* ferroelectric orthorhombic hafnium oxide, N$_{i}$ center: r²SCAN with HSE06 band edges (remark: further charges may be stable) ZPL energy for electron capture by the 0 charge state 3.31 eV, average vibrational quantum for electron capture by a centre of charge 0 85 meV, lower bound on the HR factor for electron capture at charge 0 13.6, classical nonradiative multiphonon (NMP) barrier for electron capture in charge state 0 1.00 eV, PL band maximum ħω_max for radiative capture of a CBM electron in charge state 0 2.15 eV